formula  symmetry  case  functional  remark  result
Ir2AgCu3Al2  #160  +2% equibiaxial strain in (0001), other strain components zero  optB88-vdW  -  electronic density of states near the Fermi level (within about 0.2 eV) 0.436 states/eV per atom
hexagonal ZrO  P-62m  +5.4% shear strain between [0001] and [1-100]  HSE03  -  electronic density of states near the Fermi level (within about 0.2 eV) 0.023 states/eV per atom; energy difference ΔE with respect to the unstrained lattice 16.61 meV atom⁻¹; shearing stress 7.729 GPa
Mg3Y2Co2  #12  (010)-plane biaxial strain: +3%  GGA-PBEsol  -  electronic density of states near the Fermi level (within about 0.2 eV) 0.803 states/eV per atom; energy difference ΔE with respect to the unstrained lattice 5.619 meV atom⁻¹; average in-plane stress (tensile positive) 1.385 GPa
La3In2Ga  #164  -  HSE  -  electronic density of states near the Fermi level (within about 0.2 eV) 0.334 states/eV per atom; G_VRH 27.98 GPa; isotropic Young's modulus in the Voigt–Reuss–Hill (VRH) scheme 71.31 GPa; elastic modulus C11 100.1 GPa; elastic modulus C12 34.07 GPa; elastic modulus C13 22.92 GPa
Ni2Cd3  P-3m1  on the lattice of Pd2Cd3  r²SCAN  -  electronic density of states near the Fermi level (within about 0.2 eV) 0.616 states/eV per atom
Mg2AgO6Cl  #146  -  SCAN  -  electronic density of states near the Fermi level (within about 0.2 eV) 0.934 states/eV per atom
VRh2Ga  I4/mmm  (100) surface, 5.9 Å film  r²SCAN  -  electronic density of states near the Fermi level (within about 0.2 eV) 0.780 states/eV per atom; spin polarization near the Fermi level 32.55 %; maximum site-projected spin moment 2.094 Bohr magnetons
La3ZnO  Pm-3m  -  r²SCAN  -  electronic density of states near the Fermi level (within about 0.2 eV) 0.664 states/eV per atom
V2Pd3  I4/mmm  -3% uniaxial strain along [110]  r²SCAN  -  electronic density of states near the Fermi level (within about 0.2 eV) 0.962 states/eV per atom; energy difference ΔE with respect to the unstrained lattice 4.546 meV atom⁻¹; uniaxial stress (tension positive) -3.145 GPa
Bi2In2S  #166  -  HSE  -  electronic density of states near the Fermi level (within about 0.2 eV) 0.411 states/eV per atom
WNi3Cu2  #123  lattice parameters set to WNi3Zn2 values  AM05  -  electronic density of states near the Fermi level (within about 0.2 eV) 0.852 states/eV per atom
Zr2Nb2Pd  #139  -  r²SCAN  -  electronic density of states near the Fermi level (within about 0.2 eV) 0.901 states/eV per atom
Hf2Ga3  #63  -  r²SCAN  -  electronic density of states near the Fermi level (within about 0.2 eV) 0.373 states/eV per atom
Fe2Co3Ge  #12  -  HSE  -  electronic density of states near the Fermi level (within about 0.2 eV) 0.308 states/eV per atom; spin polarization near the Fermi level -27.88 %; maximum site-projected spin moment 3.208 Bohr magnetons
Mg2CoSn  P63/mmc  -0.5% biaxial strain in the (0001) plane  DFT-LDA  -  electronic density of states near the Fermi level (within about 0.2 eV) 0.540 states/eV per atom
Hf5Te4  I4/m  +1% biaxial strain in the (001) plane, other dimensions held  r²SCAN  -  electronic density of states near the Fermi level (within about 0.2 eV) 0.542 states/eV per atom; energy difference ΔE with respect to the unstrained lattice 2.747 meV atom⁻¹; average in-plane stress (tensile positive) 1.757 GPa
La2FeIn  P4/mmm  -  AM05  -  electronic density of states near the Fermi level (within about 0.2 eV) 1.212 states/eV per atom; ⟨vF⟩ 2.848 10⁵ m/s; spin polarization near the Fermi level -41.62 %; maximum site-projected spin moment 1.540 Bohr magnetons
HfCu6Sb  #123  lattice parameters set to HfNi6Sb values  GGA-PBEsol  -  electronic density of states near the Fermi level (within about 0.2 eV) 0.415 states/eV per atom
SnTe2  #186  (0001)-plane biaxial strain: -2%  DFT-LDA  doubtful: it relaxed to a cell whose proportions differ from the given one's by over 8%  electronic density of states near the Fermi level (within about 0.2 eV) 0.529 states/eV per atom; energy difference ΔE with respect to the unstrained lattice 4.820 meV atom⁻¹; average in-plane stress (tensile positive) -1.290 GPa
(10-10) Sc3RuPt2 surface  #164  3.9 Å thin film  GGA-PBEsol  -  electronic density of states near the Fermi level (within about 0.2 eV) 0.617 states/eV per atom
Pt4AgTiCu4  #47  -  r²SCAN  -  electronic density of states near the Fermi level (within about 0.2 eV) 0.481 states/eV per atom
V5MnFe4  #123  -  r²SCAN  doubtful  electronic density of states near the Fermi level (within about 0.2 eV) 0.690 states/eV per atom; spin polarization near the Fermi level 29.40 %; G_VRH 99.45 GPa; isotropic Young's modulus in the Voigt–Reuss–Hill (VRH) scheme 230.2 GPa; elastic modulus C11 242.5 GPa; elastic modulus C12 46.70 GPa
RhAgNiAl5  #156  -  GGA-PBEsol  -  electronic density of states near the Fermi level (within about 0.2 eV) 0.239 states/eV per atom
(11-20) MgSc2Hf surface  #166  11.1 Å thin film  DFT-LDA  -  electronic density of states near the Fermi level (within about 0.2 eV) 1.389 states/eV per atom
ZnPbSn4N2  #187  -  r²SCAN  -  electronic density of states near the Fermi level (within about 0.2 eV) 0.289 states/eV per atom
Mn4Al3Si  #123  +2.25% equibiaxial strain in (001), other strain components zero  SCAN+rVV10  -  electronic density of states near the Fermi level (within about 0.2 eV) 0.662 states/eV per atom; spin polarization near the Fermi level -59.26 %; maximum site-projected spin moment 3.126 Bohr magnetons
Sr2CuZn  #38  -  HISS+SOC  -  electronic density of states near the Fermi level (within about 0.2 eV) 0.567 states/eV per atom; ⟨vF⟩ 5.070 10⁵ m/s
RhNi4  I4/mmm  +2% biaxial strain in the (001) plane, other dimensions held  r²SCAN  -  electronic density of states near the Fermi level (within about 0.2 eV) 1.172 states/eV per atom; spin polarization near the Fermi level -70.11 %; maximum site-projected spin moment 0.910 Bohr magnetons; orbital part of the moment on the most strongly magnetic element 0.065 Bohr magnetons; energy difference ΔE with respect to the unstrained lattice 13.56 meV atom⁻¹; average in-plane stress (tensile positive) 8.835 GPa
BaPtN  #131  -  LAK  -  electronic density of states near the Fermi level (within about 0.2 eV) 0.285 states/eV per atom
AuVS2  #166  at p = 15 GPa  r²SCAN  -  electronic density of states near the Fermi level (within about 0.2 eV) 0.384 states/eV per atom; ⟨vF⟩ 4.135 10⁵ m/s
TiNi2Ge  #194  lattice parameters set to ZrNi2Ge values  LAK  -  electronic density of states near the Fermi level (within about 0.2 eV) 0.822 states/eV per atom
NbW2Mo2S10  #8  2D slab, number of layers: 1  r2SCAN+D3(BJ)  -  electronic density of states near the Fermi level (within about 0.2 eV) 0.245 states/eV per atom